First-principles data

Within PET-OMAD-S (machine-learned potential), rhenium diboride in R-3m is found to have a cell volume (hexagonal axes, Z = 6) of 159.2 Å³.
Within EAM (force field), B2 cobalt monoaluminide in Pm-3m is found to have a conventional cell volume of 26.15 Å³, a number of formula units Z of 1 and a volume per atom of 13.08 Å³.
Within r2SCAN+D4, S4N2 in P42nm is found to have a volume of the unit cell of 487.7 Å³ and a number of formula units Z of 4.
Within MACE-MPA-0 (machine-learned potential), Zr2TaSiC4 in P3m1 is found to have a cell volume of 115.8 Å³, a number of atoms in the cell of 8 and a volume per atom of 14.48 Å³.
ZnBeSe2 in P-4m2 was studied in r2SCAN+rVV10, where its cell volume V equals 1574 Å³ and its number of formula units Z equals 20.
Within DFT-HSE06, Cs2K2Mg4SbAs3 in I4mm is found to have a unit-cell volume (24 atoms) of 746.1 Å³ and a volume per atom of 31.09 Å³.
Li2NiOF2 in P4/nmm was studied in PBE+U, where its conventional cell volume equals 105.8 Å³ and its number of formula units Z equals 2.
Within MACE-MPA-0 (machine-learned potential), Hf4Ni4AlSn in P4/m is found to have a cell volume (10 atoms) of 164.9 Å³ and a volume per atom of 16.49 Å³.